Cu4W (I4/mmm, no. 139) by r2SCAN+SOC -> ΔH_f 0.17 eV atom⁻¹
cerussite (PbCO3) (Pnma, no. 62), F incorporated on the O sublattice (F_O), 8d site (0.09, 0.04, 0.82) by DD-RSH-CAM -> charge-state transition level (+/-) referenced to the VBM 4.22 eV, charge-state transition level (+/-) under the CBM 1.69 eV
Mn3Ga7 (C2/m), (22-1) surface by r²SCAN -> electron work function 4.08 eV
ReLi2O3 (R-3c, no. 167) by r²SCAN -> NN Re–O separation 2.03 Å, NN Li–O separation 2.06 Å
Ta3In2Se6 (P-6m2, no. 187) by r2SCAN+rVV10 -> Fermi-level DOS projected onto In 5s orbitals (per eV per In atom) 0.024, Fermi-level DOS projected onto In 5p orbitals (per eV per In atom) 0.093, Fermi-level DOS projected onto Ta 5d orbitals (per eV per Ta atom) 0.75, Fermi-level DOS projected onto Se 4p orbitals (per eV per Se atom) 0.093
La6O8(O2) (C2/m), (201) surface by r²SCAN -> specific surface energy 0.87 J/m2
CoSc3B7 (Cmcm, no. 63) by r²SCAN -> calculated band gap 0.00 eV
K2TcO4 (C2/m) by r²SCAN -> V/N 18.0 Å³/atom
Ag2CaSe2 (P-3m1, no. 164) by r²SCAN -> energy above hull (E_hull) 14 meV/atom, crystal binding energy relative to isolated atoms 3.57 eV atom⁻¹, density 5.94 g/cm³
Hg3Cd3Se2TeS3 (Cm, no. 8) by GGA-PBEsol -> polycrystalline shear wave velocity 1.495 km/s, Debye temperature from elastic constants 166.1 K
η2-AlCu (C2/m, no. 12), 600 K by r²SCAN -> 3rd-order/2nd-order force ratio in percent for thermal displacements with classical statistics 26, four-phonon share of heat-carrying phonon scattering in per cent 10, percentage of lattice thermal conductivity from wave-like tunnelling 12
Au3Mg2Ba (Cmcm, no. 63) by r²SCAN -> unscreened Drude plasma energy 3.62 eV, minimum unscreened plasma energy over polarizations 3.26 eV, ħω of the lowest plasmon 8.16 eV, plasmonic FOM (−Re ε/Im ε) at 633 nm 0.67, solar absorptance at zero transmittance 34 %, visible light transmission (VLT) through a 10 nm film 33 %
amorphous Ge23Sb18Se41Te18 by r2SCAN+rVV10 (remark: a learned potential made the glass; this method failed its lab check; its conductivities tend to be low) -> thermal conductivity at 600 K from Allen-Feldman theory 0.156 W/mK
m-ZrO2, La-Ti pair (La_Zr–Ti_Zr) by r²SCAN (remark: the host may rearrange around La_Zr–Ti_Zr(+1)) -> charge-state transition level (+/0) referenced to the VBM -0.28 eV
VMn4N5 (I4/m, no. 87) by r²SCAN -> density 6.16 g/cm³, energy relative to the most stable decomposition products 43 meV/atom, crystal binding energy relative to isolated atoms 4.85 eV atom⁻¹, N(E_F) 0.34 per eV per atom
10H-SiC (P3m1) by r2SCAN + SOC -> valence-band spin splitting 0.00 meV, conduction-band spin splitting 0.00 meV
AuPt2Ir (R-3m, no. 166) by r²SCAN -> volume-specific absorption cross-section σ_abs/V of a small sphere in H₂O (400–700 nm) 12 μm²/μm³, volume-specific absorption cross-section σ_abs/V of a small sphere in H₂O (700–1350 nm) 2.2 μm²/μm³
Zn5Pd3Ba2 (Ibam, no. 72) by r²SCAN -> volume-specific absorption cross-section σ_abs/V of a small sphere in H₂O (400–700 nm) 26 μm²/μm³, volume-specific absorption cross-section σ_abs/V of a small sphere in H₂O (700–1350 nm) 5.0 μm²/μm³
Pd6Fe (C2/m, no. 12) by r²SCAN -> calculated band gap 0.00 eV
AgTlSe (Pnma, no. 62), electron transport by r2SCAN + SOC (remark: The undoped crystal's own electrons and holes change the coefficient by 10 μV/K or more up to 10¹⁹ per cm³ at 900 K, and the second set's often at heavier doping and lower temperature too. Those values hang on the gap, and on giving electrons and holes the same relaxation time. r2SCAN usually makes a gap too narrow. HSE06 gives these bands a gap of 0.99 eV) -> (PF/τ)_max (300 K) 12 ×10¹⁰ W/(m K² s), (PF/τ)_max (600 K) 37 ×10¹⁰ W/(m K² s), (PF/τ)_max (900 K) 65 ×10¹⁰ W/(m K² s)
InK3Br6 (P21/c, no. 14) by r2SCAN+rVV10 -> average net Bader charge per K atom 0.85 e, average net Bader charge per In atom 1.56 e, average net Bader charge per Br atom -0.68 e
Cs2MnC2O6 (R-3m, no. 166) by r2SCAN+U -> m_h* (ab plane) 1.6 m₀
Ga2AuMgSr (Imm2, no. 44) by r²SCAN -> principal component of the electric field gradient at the strontium site 4.42 ×10²¹ V/m², quadrupole asymmetry parameter for strontium 0.12, Sr quadrupolar coupling magnitude 32.6 MHz, maximum strontium nuclear quadrupole resonance (NQR) frequency 5.42 MHz, principal component of the electric field gradient at the magnesium site -0.40 ×10²¹ V/m², quadrupole asymmetry parameter for magnesium 0.34
NpBr6Cl (C2/m, no. 12) by r2SCAN+rVV10 -> Np-projected spin moment magnitude from a calculation with spin-orbit coupling 2.14 Bohr magnetons